Computed values

r2SCAN+rVV10 predicts that ordered Ga₀.₈Al₀.₂Sb (R3m) has a shear modulus G of 34.3 GPa, a modulus of elasticity in tension of 85.4 GPa, a Poisson's ratio of 0.25, a mass density of 5.31 g/cm3, a bulk modulus under hydrostatic loading of 56.1 GPa and a universal elastic anisotropy index of 0.42.

r2SCAN+rVV10 gives La₄Ir₃ (I-43d) a shear modulus G of 21 GPa and a modulus of elasticity in tension of 59 GPa.

r2SCAN meta-GGA gives Ti₂MnNiPt₂Ga₂ (P-4m2) a shear modulus G of 51.1 GPa, a modulus of elasticity in tension of 138 GPa, a Poisson's ratio of 0.35, a mass density of 10.8 g/cm3, a bulk modulus under hydrostatic loading of 155 GPa and a universal elastic anisotropy index of 1.2.

r2SCAN meta-GGA predicts that La₂NiZn (P2₁/m) has a shear modulus G of 10.6 GPa, a modulus of elasticity in tension of 29.2 GPa, a Poisson's ratio of 0.37, a mass density of 6.57 g/cm3, a bulk modulus under hydrostatic loading of 36.6 GPa and a universal elastic anisotropy index of 1.6.

r2SCAN meta-GGA predicts that Zr₂SnO₆ (P-31m) has a shear modulus G of 103 GPa and a modulus of elasticity in tension of 264 GPa.

r2SCAN meta-GGA gives Ti2NiRuSb2 (I-42d) a shear modulus G of 69.1 GPa, a modulus of elasticity in tension of 179 GPa, a Poisson's ratio of 0.30, a mass density of 7.62 g/cm3, a bulk modulus under hydrostatic loading of 148 GPa and a universal elastic anisotropy index of 0.00.

r2SCAN meta-GGA predicts that Ti₃Ir₅ (Cmmm) has a shear modulus G of 136 GPa, a modulus of elasticity in tension of 349 GPa, a Poisson's ratio of 0.29, a mass density of 15.7 g/cm3, a bulk modulus under hydrostatic loading of 276 GPa and a universal elastic anisotropy index of 0.38.

r2SCAN meta-GGA predicts that Ta₃Si (P4₂/n) has a shear modulus G of 96 GPa and a modulus of elasticity in tension of 252 GPa.